Calculations on monoclinic NaSr₂YSe₄ in P2/m with HSE06 yield a computed least direct gap of 2.16 eV, a computed band gap with spin-orbit coupling of 2.03 eV and a computed least direct gap with spin-orbit coupling of 2.03 eV. Calculations on TlInPo2 in I4/mcm with r²SCAN shifted to the HSE06 gap + SOC yield a computed onset above band gap of 0.24 eV, an onset of direct absorption at 10 per μm of 0.99 eV, a direct absorption at 589 nm of 45 per μm and an efficiency of an ideal solar cell 0.5 μm thick by direct absorption of 4.3 %. Calculations on Ca on La's site in La2MgZnTe5 in Cmc21 (site 4a at 0 0.11 0, in the growth that favours it most) with r²SCAN+rVV10 with HSE06 band edges yield a formation energy with Fermi level at valence band top (charge 0) of 1.10 eV and a formation energy with Fermi level at valence band top (charge -1) of 1.12 eV. Calculations on tetragonal CaGa₂Al₆ in P4/mmm with r2SCAN yield a nearest neighbours (Ga–Ga) of 2.48 Å, a nearest neighbours (Ga–Al) of 2.61 Å, a nearest neighbours (Al–Al) of 2.84 Å and a nearest neighbours (Ca–Ga) of 3.15 Å. With HSE06, we obtain for triclinic Cr(NH₃)₃Br₃ in P1̄ a sizes of the largest moments within atomic spheres (Cr) of 2.61 μB. Calculations on tetragonal YPt₅Al₂ in I4/mmm with r2SCAN yield a rms displacement along one axis at 298 K (Y) of 0.066 Å, a rms displacement along one axis at 298 K (Pt) of 0.069 Å and a rms displacement along one axis at 298 K (Al) of 0.072 Å. Calculations on orthorhombic NaTaWO₆ in Pnma (ion: Na, by: vacancy, directions: 1) with a learned potential (on structures that it relaxed and DFT didn't) yield a migration barrier for Na by vacancies along the easiest path, by a learned potential of 0.35 eV. With r²SCAN+U, we obtain for HTB-FeF₃ a largest spin moment within a sphere of 4.10 μB and a best other order less best altermagnet of -0.1 meV per magnetic atom. Measurements on FeF3 (pyrochlore, Fd-3m) find an ordered moment of 3.32 μB (for Fe, neutron diffraction). Calculations on Mg2ScS3 in P-3m1 with r2SCAN yield a mean Bader charge (Mg) of 1.71 e, a mean Bader charge (Sc) of 1.63 e and a mean Bader charge (S) of -1.68 e. Calculations on rhombohedral Li₂CaMgF₆ in R3 with SevenNet-l3i5 (machine-learned potential) yield a bulk modulus of 51 GPa. Calculations on monoclinic Li₂Fe(SO₄)₂ in P2₁/c (300 K) with r²SCAN+U yield a median free path (heat carriers) of 9.5 nm, a median speed (heat carriers) of 2.8 km/s and a median lifetime (heat carriers) of 3.2 ps. With r2SCAN, we obtain for a neutral La vacancy in tetragonal LaOCl in P4/nmm (La-rich) a formation energy of 13.28 eV. Calculations on V2RhC in R-3m with r2SCAN yield an interband ε2 (0.5 eV) of 69, an interband ε2 (0.75 eV) of 57, an interband ε2 (1 eV) of 43, an interband ε2 (1.25 eV) of 49, an interband ε2 (1.5 eV) of 41 and an interband ε2 (2 eV) of 26. With r2SCAN, we obtain for orthorhombic LiCuP₂N₄ in C222₁ a volume of 9.7 Å³ per atom. With r²SCAN+U, we obtain for K4CoMo4O15 in P-1 an elastic constant (C24) of 0.1 GPa, an elastic constant (C25) of -1.5 GPa, an elastic constant (C26) of -1.3 GPa, an elastic constant (C34) of 0.2 GPa, an elastic constant (C35) of 1.7 GPa and an elastic constant (C36) of 1.1 GPa. With r2SCAN, we obtain for tetragonal HfGeO₄ in I4₁/a a rms displacement at 298 K (Hf, c) of 0.051 Å, a rms displacement at 298 K (Hf, perpendicular to c) of 0.053 Å, a rms displacement at 298 K (Ge, c) of 0.061 Å, a rms displacement at 298 K (Ge, perpendicular to c) of 0.051 Å, a rms displacement at 298 K (O, c) of 0.068 Å and a rms displacement at 298 K (O, perpendicular to c) of 0.069 Å. With r²SCAN+U+rVV10, we obtain for rhombohedral FeBr₃ in R3̄ (600 K) a median free path (heat carriers) of 9.2 nm, a median speed (heat carriers) of 1.7 km/s and a median lifetime (heat carriers) of 4.8 ps. Calculations on cubic TiTa₂Mo in F4̄3m with LAK yield a volume of 17.8 Å³ per atom. Calculations on Ta5Nb4Rh in P4/mmm with r2SCAN yield a mean Bader charge (Ta) of 0.17 e, a mean Bader charge (Nb) of 0.12 e and a mean Bader charge (Rh) of -1.32 e. Calculations on the (111) facet of cubic Ti₂C in Fd3̄m with r2SCAN yield a surface energy of 2.47 J/m². Calculations on tetragonal CeSiO₄ in I4₁/amd (600 K) with r2SCAN yield a lattice thermal conductivity within one 100 nm grain (a) of 4.1 W/(m K), a lattice thermal conductivity within one 100 nm grain (b) of 4.1 W/(m K) and a lattice thermal conductivity within one 100 nm grain (c) of 5.0 W/(m K). With WC, we obtain for FeSi2 in Fm-3m (+1.2% biaxial strain in the (001) plane) a density of states within about 0.2 eV of the Fermi level of 0.876 states/eV per atom, a mean Fermi velocity of 4.036 10⁵ m/s, an energy relative to the unstrained cell of 1.020 meV/atom and a mean in-plane stress, positive in tension of 1.406 GPa. Calculations on tetragonal Nb₃Pd₂ in I4/mmm with PBEsol+SOC yield a density of states within about 0.2 eV of the Fermi level of 0.744 states/eV per atom. With r²SCAN+rVV10, we obtain for monoclinic Cu₂CdTe₃O₈Cl₂ in P2/c an energy above hull of 7 meV/atom, a cohesive energy of 3.76 eV/atom, a density of 5.20 g/cm³ and a formation energy with spin-orbit coupling of -1.090 eV/atom. Calculations on Pm-3m TmTl(110) on Ia-3 Dy2O3(110) with r²SCAN+rVV10 yield a shortest distance across of 2.13 Å and an interface dipole of 2.92 eV. Calculations on orthorhombic Rb₂CuI₂Cl₂ in Cmce with r²SCAN+rVV10 yield an energy above hull of 0.0 meV/atom, a cohesive energy of 3.00 eV/atom, a density of 4.05 g/cm³ and a formation energy with spin-orbit coupling of -1.381 eV/atom. Calculations on trigonal Ag₂CO₃ in P31c with r2SCAN yield an energy above hull of 28 meV/atom, a cohesive energy of 4.47 eV/atom and a density of 5.96 g/cm³. As measured, Ag2CO3 (P21/m) has a density of 6.08 g/cm³ (298 K). With r2SCAN, we obtain for the point defect Cd(In) in Zr₂InN MAX phase (sublattice concentration 1/8) a lattice constant a of 3.294 Å. Calculations on monoclinic CsAgCaBr₄ in P2₁/m with r²SCAN+rVV10 yield an energy above hull of 60 meV/atom, a cohesive energy of 3.40 eV/atom and a density of 4.27 g/cm³. With r²SCAN+U, we obtain for orthorhombic NiSeO₄ in Cmcm a bulk modulus of 83 GPa. With r²SCAN+rVV10 shifted to the HSE06 gap, we obtain for triclinic CuAu₂F₈ in P1̄ a refractive index at long wavelengths of 1.76, an electronic permittivity of 3.09, a refractive index at 589 nm of 1.79, a birefringence at long wavelengths of 0.275, a birefringence at 589 nm of 0.306 and a Abbe number of 27. Calculations on monoclinic Rh₂IrGa₈ in C2/m with r2SCAN yield an elastic constant (C11) of 209 GPa, an elastic constant (C12) of 93.0 GPa, an elastic constant (C13) of 93.9 GPa, an elastic constant (C22) of 182 GPa, an elastic constant (C23) of 108 GPa and an elastic constant (C33) of 193 GPa.